Calculated properties

| Crystal | Symmetry | Case | Functional | Remark | Dissolution energy at saturation [eV] | Volume difference relative to the pure host [Å³ per solute atom] |
|---|---|---|---|---|---|---|
| Ni<sub>7</sub>PdSi<sub>8</sub> | No. 2 | Fe in dilute solid solution | r²SCAN | it replaces Pd | 0.04 | -6.8 |
| Ca<sub>3</sub>Ag<sub>8</sub> | No. 229 | Al in dilute solid solution | r²SCAN | it replaces Ag | -0.01 | -2.5 |
| Ir<sub>3</sub>Ge<sub>7</sub> | No. 229 | Cu in dilute solid solution | r²SCAN | it replaces Ge | -0.11 | -1.4 |
| Ti5Al2C3 | R-3m | dilute O solute on C's site | r²SCAN | - | -0.28 | -3.1 |